Simulation summary

1. diamond-cubic germanium, tin at a substitutional site neighboring aluminum at a substitutional site: r²SCAN E_rel (lowest found at r = 4.01 Å, q = -1, zero at the nearest pair) -0.16 eV, E_rel (lowest found at r = 4.71 Å, q = -1, zero at the nearest pair) -0.17 eV, E_rel (lowest found at r = 5.68 Å, q = -1, zero at the nearest pair) -0.16 eV
2. GaIn2N3 (Amm2): GGA-PBEsol volume 14 Å3/atom
3. Pd7Au6Sn3 (P4/mmm), neutral Sn vacancy (next to 12 Pd), 32-atom cell: r²SCAN density of electronic states g(E) within roughly 0.4 eV on either side of the Fermi level 0.397 states/eV per atom
4. Y2O3-doped Al2O3 glass (23 mol% Y2O3): r2SCAN+rVV10 (remark: a learned potential made the glass; this method failed its lab check; its conductivities tend to be low) κ_AF at 100 K 0.483 W/mK, κ_AF at 150 K 0.733 W/mK, κ_AF at 200 K 0.922 W/mK, κ_AF at 250 K 1.06 W/mK, κ_AF at 400 K 1.30 W/mK, κ_AF at 500 K 1.37 W/mK
5. GeSbTe (Pnna): r2SCAN+rVV10 bulk modulus 25 GPa
6. Mg4Te3Se (P-4m2): r2SCAN+rVV10 G-modulus 14 GPa, Young modulus 37 GPa
7. BiSb5Se2Te7 (P3m1), neutral Te-on-Sb antisite (site 4 of 5), 45-atom cell, from the pure elements: rev-vdW-DF2 (remark: doubtful: it includes the strain energy of another functional's geometry) formation energy E_f 1.1 eV
8. TeSe2 (R-3m), aluminum atom occupying a tellurium lattice site, growth conditions most conducive to defect formation: r2SCAN+rVV10 with HSE06 band edges (remark: further charges may be stable) defect formation enthalpy with the Fermi energy at midgap 0.19 eV
9. BaGd2PdO5 (P4/mbm), at 300 K: r²SCAN lattice thermal conductivity 3.1 W/mK, κ_lat without phonon-isotope scattering 3.1 W/mK, phonon thermal conductivity for a grain size of 100 nm 2.5 W/mK, lattice thermal diffusivity 1.3 mm²/s, C_V per unit volume 2.45 MJ/(m³ K), C_v-weighted anharmonic phonon linewidth as % of frequency 3.0
10. K3Ce3NpS8 (R-3m): HSE06 calculated E_gap 2.4 eV
11. AgTiO(AsO4) (C2/c): HSE06 calculated E_gap 3.1 eV
12. Ni2TaSn (P63/mmc): r²SCAN (ρλ)_max (worst transport axis) 16.7 ×10⁻¹⁶ Ω m²
13. BaAu2Zn6 (P4/mmm): r²SCAN 450 nm reflectance 81 %, 550 nm reflectance 73 %, 633 nm reflectance 74 %, 650 nm reflectance 75 %
14. Hf4Nb2Mn7 (R-3m), double counting: fixed, bands: r2scan, kelvin: 600: r2SCAN+DMFT at 600 K with a fixed double counting minimum of the magnetic-ion character at the VBM and at the CBM (DMFT, 0 if gapless or if the gap is set by a wide band) 0.00 %
15. potassium fluoroberyllate (Pnma): r²SCAN phonon cut-off frequency ν_max 907 cm-1, highest LO phonon frequency at Γ 907 cm-1, phonon band centre 297 cm-1, Debye temperature from the mean lattice vibrational frequency 569 K, largest gap in the vibrational density of states (VDOS) 237 cm-1, phonon zero-point energy E_ZP 55.2 meV/atom
16. monoclinic zirconium dioxide, missing oxygen atom neighboring a silicon atom occupying a zirconium lattice site: HSE06 metastable (2+/+) level relative to the valence band maximum 4.25 eV, metastable (2+/+) level's depth below the conduction band minimum 0.96 eV, metastable (+/0) level relative to the valence band maximum 3.82 eV, metastable (+/0) level's depth below the conduction band minimum 1.39 eV